First-principles data

| Compound | Space group | Method | Result |
|---|---|---|---|
| ErAl₂ | P6/mmm | GGA-PBEsol | cell volume V 60.74 Å³; number of formula units Z 1; volume per atom 20.25 Å³ |
| Ca₂LaH₇ | P3m1 | r²SCAN | cell volume V (10 atoms) 125.3 Å³ |